DFT results

With HSE06 + spin-orbit coupling, we obtain for hole-type charge carriers in platinum(IV) fluoride (Fdd2) (remark: The holes are so heavy that they may hop rather than move in bands, which the calculation assumes) a S at carrier concentration 1e+18 cm⁻³ and T = 300 K of 804 μV/K, a S at carrier concentration 1e+19 cm⁻³ and T = 300 K of 605 μV/K, a S at carrier concentration 1e+20 cm⁻³ and T = 300 K of 407 μV/K and a S at carrier concentration 1e+21 cm⁻³ and T = 300 K of 205 μV/K. Calculations on n-type carriers in Ag6MgF8 (R-3) with HSE06 + spin-orbit coupling yield a S at carrier concentration 1e+18 cm⁻³ and T = 300 K of -406 μV/K, a S at carrier concentration 1e+19 cm⁻³ and T = 300 K of -215 μV/K and a S at carrier concentration 1e+20 cm⁻³ and T = 300 K of -69 μV/K. With r2SCAN + spin-orbit coupling, we obtain for hole-type charge carriers in Sr2ZnBiP (P2_1/m) (remark: The undoped crystal's own electrons and holes change the coefficient by 10 μV/K or more up to 10¹⁸ per cm³ at 600 K and up to 10¹⁹ at 900 K, and the second set's often at heavier doping and lower temperature too. Those values hang on the gap, and on giving electrons and holes the same relaxation time. r2SCAN usually makes a gap too narrow) a S at carrier concentration 1e+18 cm⁻³ and T = 300 K of 314 μV/K, a S at carrier concentration 1e+19 cm⁻³ and T = 300 K of 142 μV/K and a S at carrier concentration 1e+20 cm⁻³ and T = 300 K of 46 μV/K. With r2SCAN + spin-orbit coupling, we obtain for hole-type charge carriers in indium orthovanadate (I4_1/amd) a S at carrier concentration 1e+18 cm⁻³ and T = 300 K of 677 μV/K, a S at carrier concentration 1e+19 cm⁻³ and T = 300 K of 479 μV/K, a S at carrier concentration 1e+20 cm⁻³ and T = 300 K of 282 μV/K and a S at carrier concentration 1e+21 cm⁻³ and T = 300 K of 106 μV/K.